Computed values

[GAM] TiMnCoGe [F-43m, no. 216]: bulk modulus = 206 GPa